{"compound": "ZnMg2Te3", "space_group": "Cc, #9", "method": "r2SCAN+rVV10", "bulk over shear modulus": 2.66, "longitudinal sound speed [km/s]": 3.83, "transverse sound speed [km/s]": 1.92, "mean sound speed [km/s]": 2.15, "Debye temperature [K]": 202, "minimum lattice thermal conductivity [W/(m K)]": 0.43}
{"compound": "WFe3Sr4O12", "space_group": "P4/mmm, #123", "method": "r2SCAN+U", "magnetisation [T]": 0.19}
{"compound": "amorphous HfSiO4", "system": "Te on Hf's site, mean over sites", "method": "DFT-HSE06", "remark": "this method missed its lab check; a learned potential made the glass; only 1 of 6 sites gave a value", "vertical level above valence band (charge 0 to -1) [eV]": 6.00, "vertical level below conduction band (charge 0 to -1) [eV]": -0.07}
{"compound": "Ir2RhNb3", "space_group": "P4/mmm, #123", "method": "DFT-r2SCAN", "mean Bader charge (Nb) [e]": 1.16, "mean Bader charge (Rh) [e]": -1.04, "mean Bader charge (Ir) [e]": -1.22}